* barium disilicide (P6/mmm), -3% biaxial strain in (11-20), no Poisson relaxation: hybrid DFT (HSE06) calculated Eg 0.00 eV [observed: unstrained BaSi2 (orthorhombic): band gap 1.3 eV (polycrystal, resistivity vs temperature)]
* half-Heusler MgLiSb: DFT (r2SCAN) cell volume per atom 24.3 A^3/atom
* Sn2Mg3CuS8 (Imm2): DFT (r2SCAN) averaged Cu self-IFC 61 N/m, averaged Mg self-IFC 94 N/m, averaged Sn self-IFC 154 N/m, averaged S self-IFC 117 N/m
* AgGaO2 (Pna21): DFT (r2SCAN) elastic constant C44 21.5 GPa, elastic constant C55 15.7 GPa, elastic constant C66 6.5 GPa
* PtBaGeO6 (P312): DFT (r2SCAN) size of the spin moment per platinum atom with spin-orbit interaction included 0.51 μ_B, size of the spin moment per oxygen atom with spin-orbit interaction included 0.18 μ_B
* Hf2CrSi2 (C2/m): DFT (r2SCAN) formation energy from the elements -0.66 eV atom⁻¹
* Ba2Cu3ZnF14 (C2/c): DFT (r2SCAN) elastic constant C44 21.3 GPa, elastic constant C55 28.8 GPa, elastic constant C66 19.1 GPa, elastic constant C15 -3.4 GPa, elastic constant C25 -2.6 GPa, elastic constant C35 4.8 GPa
* PdBaO2 (P4/mmm): hybrid DFT (HSE06) calculated Eg 0.00 eV
* TbRbSe2 (R-3m), absolute temperature 300 K: r2SCAN+rVV10 phonon frequency below which 50% of the heat is carried 53 cm-1, phonon frequency below which 90% of the heat is carried 106 cm-1
* Zr3InN (Pmmm): DFT (r2SCAN) unscreened intraband plasma energy 3.37 eV, minimum principal-axis bare plasma energy ħω_p,min 2.61 eV, energy of the lowest plasmon mode 14.37 eV, solar absorptance of an opaque sample 45 %, daylight transmittance of a 10 nm film 24 %, width of the hyperbolic frequency range 0.00 eV
* Ga5InP2As4 (Pm), (001) plane strained biaxially by -1.2%: DFT (r2SCAN) directionally averaged hole effective mass (harmonic mean) 0.169 m_0, strain-induced change in total energy 3.548 meV atom⁻¹, average in-plane stress (tensile positive) -2.121 GPa
* HfI4 (C2/c): r2SCAN+rVV10 convex hull distance ΔE_hull 0.0 meV atom⁻¹, cohesive energy of the solid 3.52 eV atom⁻¹, ρ 5.65 g cm⁻³, formation energy with SOC -1.009 eV atom⁻¹ [observed: cohesive energy 3.18 eV per atom (heats of formation), density 5.6 g/cm³, formation enthalpy -493.7 kJ/mol (298.15 K)]
* FrZn2F6 (P-31m): DFT (r2SCAN) nearest-neighbour bond length d(Zn–F) 1.98 angstrom, nearest-neighbour bond length d(Fr–F) 3.06 angstrom
* AuFeSb4 (P2_1/c), (010) surface, 12.8-Å-thick slab: hybrid DFT (HSE06) (remark: doubtful: it includes the strain energy of another functional's geometry) surface energy γ 0.29 J m-2
* In2Ca2Sr2N (I4_1/amd): DFT (r2SCAN) nearest-neighbour bond length d(Ca–N) 2.34 angstrom, nearest-neighbour bond length d(Sr–N) 2.60 angstrom, closest In–In contact distance 3.21 angstrom
* Zn2IrMgSr (P4/mmm): DFT (r2SCAN) occupation n_5d per Ir atom 8.8, normalized first moment of the occupied Ir 5d projected density of states about EF -2.49 eV, occupation n_3d per Zn atom 10, normalized first moment of the occupied Zn 3d projected density of states about EF -6.89 eV
* C14H12ClNO3S (P-1): r2SCAN+rVV10 S quadrupolar coupling constant CQ (absolute value) 9.57 MHz, position of the highest-frequency peak in the sulfur NQR spectrum 4.80 MHz, Vzz at the Cl nucleus 35.0 ×10²¹ V/m², ηQ(Cl) 0.15, Cl quadrupolar coupling constant CQ (absolute value) 69.2 MHz, position of the highest-frequency peak in the chlorine NQR spectrum 34.7 MHz
* Ba2GeS4 (Ama2): r2SCAN+rVV10 energy separation ΔE to the next valence band 0.01 eV
* K2HF (R-3m): r2SCAN shifted to the HSE06 gap lowest photon energy with direct absorption coefficient α_dir ≥ 1 μm⁻¹ 5.67 eV, calculated absorption onset relative to the band gap 0.94 eV, lowest photon energy with direct absorption coefficient α_dir ≥ 10 μm⁻¹ 5.88 eV, α_dir(589 nm) 0.00 per μm, ideal solar cell efficiency for a 0.5 μm thick absorber with direct absorption only 0.0 %
* Sn5Rh3Y2 (Cmc2_1): DFT (r2SCAN) mean Bader basin volume V_Bader of Y 15.9 Å3, mean Bader basin volume V_Bader of Rh 22.2 Å3, mean Bader basin volume V_Bader of Sn 22.4 Å3
* ordered Mg0.25Zn0.75Te (Pm): PBEsol+U cell volume per atom 29.0 A^3/atom
* crystalline Ti3ScN4/a-Al2O3: DFT (r2SCAN) (remark: a learned potential made the glass; this method failed its lab check) Φm,eff 3.278 eV
* DyCsS2 (P6_3/mmc), absolute temperature 600 K: r2SCAN+rVV10 phonon frequency below which 50% of the heat is carried 49 cm-1, phonon frequency below which 90% of the heat is carried 107 cm-1
* Zn6HfY5 (Immm): DFT (r2SCAN) magnetic moment 0.06 Bohr magnetons per atom
* rubidium tetratitanate (C2/m): DFT (r2SCAN) dE_g/dP 9.8 meV/GPa, calculated volume deformation potential of the band gap aV -0.64 eV, calculated hydrostatic deformation potential of the lowest direct gap (dE/d ln V) -0.97 eV, bulk modulus B 65.8 GPa
* ordered Hg0.5Zn0.5Se0.375S0.625 (P1): MACE-MPA-0 (machine-learned potential) K0 53 GPa
* cubanite (CuFe2S3) (Pnma): revPBE (remark: in its own antiferromagnetic order) magnetic moment 0.00 Bohr magnetons per atom
* SrRuIrSe6 (P312): hybrid DFT (HSE06) K0 86 GPa
* KBa2ReO6 (P21/c): DFT (r2SCAN) convex hull distance ΔE_hull 0.0 meV atom⁻¹, cohesive energy of the solid 5.43 eV atom⁻¹, ρ 6.07 g cm⁻³, formation energy with SOC -2.468 eV atom⁻¹
* Al4AuPt2 (C2/m): DFT (r2SCAN) interband part of Im ε(ω) at a photon energy of 0.5 eV 66, interband part of Im ε(ω) at a photon energy of 0.75 eV 38, interband part of Im ε(ω) at a photon energy of 1 eV 26, interband part of Im ε(ω) at a photon energy of 1.25 eV 19, interband part of Im ε(ω) at a photon energy of 1.5 eV 13, interband part of Im ε(ω) at a photon energy of 2 eV 8.9
* Mn6SrO11 (Cmc2_1): r2SCAN+U volume dependence of the magnetic moment, ∂ln m/∂ln V 0.35, bulk modulus B 170 GPa
* InIr2Y3 (P4/mmm): DFT (r2SCAN) Vzz at the In nucleus -10.3 ×10²¹ V/m², ηQ(In) 0.00, In quadrupolar coupling constant CQ (absolute value) 193 MHz, position of the highest-frequency peak in the indium NQR spectrum 32.1 MHz